Li<sub>2</sub>MgCdBi<sub>2</sub> [P-4m2] / r²SCAN+rVV10 / minimum lithium–bismuth bond distance d<sub>min</sub> 2.92 Å / minimum magnesium–bismuth bond distance d<sub>min</sub> 2.92 Å / minimum cadmium–bismuth bond distance d<sub>min</sub> 2.96 Å
Ti<sub>6</sub>InSb [Amm2] / r2SCAN / resistivity × MFP, worst axis 64.1 ×10⁻¹⁶ Ω m²